Computed values

[r2SCAN shifted to the HSE06 gap with spin–orbit coupling] AgBiMo4O14 (space group I4): refractive index extrapolated to infinite wavelength = 2.05, ion-clamped dielectric constant = 4.22, n at 589 nm = 2.12, static electronic birefringence = 0.027, optical birefringence at 589 nm = 0.028, Vd = 22
[r2SCAN+rVV10 shifted to the HSE06 gap] Cs2AuHCl6 (space group I4/mmm): refractive index extrapolated to infinite wavelength = 1.91, ion-clamped dielectric constant = 3.67, n at 589 nm = 2.03, static electronic birefringence = 0.208, optical birefringence at 589 nm = 0.311, Vd = 8.2
[r2SCAN shifted to the HSE06 gap] Ta12WO33 (space group C2): refractive index extrapolated to infinite wavelength = 2.06, ion-clamped dielectric constant = 4.25, n at 589 nm = 2.12, static electronic birefringence = 0.059, optical birefringence at 589 nm = 0.065, Vd = 28
[r2SCAN+U+rVV10 shifted to the HSE06 gap] CaPbVCl6 (space group P-31c): refractive index extrapolated to infinite wavelength = 1.87, ion-clamped dielectric constant = 3.51, n at 589 nm = 1.92, static electronic birefringence = 0.015, optical birefringence at 589 nm = 0.014, Vd = 25
[r2SCAN+rVV10 shifted to the HSE06 gap] Ruddlesden–Popper Ba3Hf2S7 (space group I4/mmm): refractive index extrapolated to infinite wavelength = 2.57, ion-clamped dielectric constant = 6.60, n at 589 nm = 2.84, static electronic birefringence = 0.018, optical birefringence at 589 nm = 0.025, threshold energy for direct absorption of 1 per micrometer = 1.87 eV
[r2SCAN shifted to the HSE06 gap] TlZnBe3F9 (space group P-6c2): refractive index extrapolated to infinite wavelength = 1.48, ion-clamped dielectric constant = 2.18, n at 589 nm = 1.49, static electronic birefringence = 0.003, optical birefringence at 589 nm = 0.002, Vd = 56
[r2SCAN+rVV10 shifted to the HSE06 gap] C16H6O8Zn2 (space group C2/c): refractive index extrapolated to infinite wavelength = 1.79, ion-clamped dielectric constant = 3.22, n at 589 nm = 1.86, static electronic birefringence = 0.393, optical birefringence at 589 nm = 0.481, Vd = 15
[r2SCAN shifted to the HSE06 gap] BaRuIrO6 (space group P312): refractive index extrapolated to infinite wavelength = 2.75, ion-clamped dielectric constant = 7.54, n at 589 nm = 4.38, static electronic birefringence = 0.753, optical birefringence at 589 nm = 1.870, threshold energy for direct absorption of 1 per micrometer = 2.01 eV
[r2SCAN+rVV10 shifted to the HSE06 gap] KTaOBr4 (space group C2): refractive index extrapolated to infinite wavelength = 2.07, ion-clamped dielectric constant = 4.30, n at 589 nm = 2.19, static electronic birefringence = 0.146, optical birefringence at 589 nm = 0.199, Vd = 11
[r2SCAN shifted to the HSE06 gap] KBr2F11 (space group I4/mcm): refractive index extrapolated to infinite wavelength = 1.64, ion-clamped dielectric constant = 2.68, n at 589 nm = 1.68, static electronic birefringence = 0.036, optical birefringence at 589 nm = 0.056, Vd = 19
[r2SCAN shifted to the HSE06 gap] Cs3NdMo3O12 (space group Pnma): refractive index extrapolated to infinite wavelength = 1.82, ion-clamped dielectric constant = 3.33, n at 589 nm = 1.86, static electronic birefringence = 0.029, optical birefringence at 589 nm = 0.031, Vd = 34
[r2SCAN+rVV10 shifted to the HSE06 gap] NaLi2PuCl8 (space group P-1): refractive index extrapolated to infinite wavelength = 1.98, ion-clamped dielectric constant = 3.94, n at 589 nm = 1.82, static electronic birefringence = 0.149, optical birefringence at 589 nm = 0.309, threshold energy for direct absorption of 1 per micrometer = 1.45 eV
[r2SCAN+rVV10 shifted to the HSE06 gap] C3H12BN (space group R3m): refractive index extrapolated to infinite wavelength = 1.55, ion-clamped dielectric constant = 2.39, n at 589 nm = 1.56, static electronic birefringence = 0.014, optical birefringence at 589 nm = 0.014, Vd = 66
[r2SCAN+rVV10 shifted to the HSE06 gap] Ba3BPS7 (space group Pnma): refractive index extrapolated to infinite wavelength = 2.17, ion-clamped dielectric constant = 4.73, n at 589 nm = 2.26, static electronic birefringence = 0.094, optical birefringence at 589 nm = 0.109, Vd = 20
[r2SCAN shifted to the HSE06 gap] CeBS3 (space group Pna2_1): refractive index extrapolated to infinite wavelength = 2.25, ion-clamped dielectric constant = 5.06, n at 589 nm = 2.32, static electronic birefringence = 0.069, optical birefringence at 589 nm = 0.072, Vd = 25
[r2SCAN+U shifted to the HSE06 gap] RbInUCl6 (space group P-31c): refractive index extrapolated to infinite wavelength = 1.70, ion-clamped dielectric constant = 2.90, n at 589 nm = 1.74, static electronic birefringence = 0.055, optical birefringence at 589 nm = 0.066, Vd = 23